Task: estimate the r²SCAN result for Zr7Co2Au2 (Imm2).
Answer: computed band gap in the presence of spin-orbit coupling 0.00 eV

Q: What does r²SCAN give for RhPd12Au3 (P4/mmm)?
A: The computed band gap in the presence of spin-orbit coupling is 0.00 eV.

Task: estimate the HSE result for Nb2Sb24O41 (P222).
Answer: computed band gap in the presence of spin-orbit coupling 2.85 eV

Task: estimate the r²SCAN result for MnNi4Pt (Cmmm).
Answer: computed band gap in the presence of spin-orbit coupling 0.00 eV

Task: estimate the HSE result for LaIrBr (P-3m1).
Answer: computed band gap in the presence of spin-orbit coupling 0.00 eV

Task: estimate the HSE result for a randomly substituted solid solution of Cu2ZnSn0.375Ge0.625S4 (Pmn21).
Answer: computed band gap in the presence of spin-orbit coupling 1.54 eV and computed bowing parameter b of the energy gap 0.11 eV